Simulation summary

| Compound | Space group | Functional | Remark | Total magnetic moment [μB per formula unit] |
|---|---|---|---|---|
| HfW2O8 | C2/c | r2SCANh | - | 0.00 |
| SrAlSiN3 | Cc | r2SCAN+rVV10 | - | 0.00 |
| BiRuTaO7 | C2 | r2SCAN+rVV10 | - | 0.00 |
| Ga4Mg3Se9 | P-3m1, No. 164 | r2SCAN+rVV10 | - | 0.00 |
| RuSrO3 | Imma, No. 74 | DFT (LDA) | - | 1.20 |
| RhCoFe2 | P4/mmm, No. 123 | DFT-r2SCAN | - | 9.2 |
| GeAs | P63/mmc, No. 194 | DFT-r2SCAN | - | 0.00 |
| AuAgTi6 | I4/mmm, No. 139 | optB86b-vdW | doubtful; another spin order may be lower | 0.82 |